tetragonal NaBiOTe (space group P4/nmm) was studied in r2SCAN meta-GGA, where its volume per atom equals 22.6 Å3/atom.
rhombohedral Ti3Nb3Pd2 (space group R32) was studied in DFT (PBEsol), where its volume per atom equals 16.1 Å3/atom.
CaPd2Au (space group R-3m) was studied in r2SCAN meta-GGA, where its volume per atom equals 19.1 Å3/atom.
orthorhombic K2Zn3S4 (space group Ibam) was studied in r2SCAN meta-GGA, where its volume per atom equals 22.8 Å3/atom.